Computed values

C11H8N2 (Fdd2); r²SCAN+rVV10; nearest-neighbour C–H distance 1.08 Å; nearest-neighbour C–N distance 1.16 Å; distance between nearest carbon atoms 1.37 Å
Pt2Ca2Sr (Cmc21); DFT (r2SCAN); formation energy from the elements -0.82 eV atom⁻¹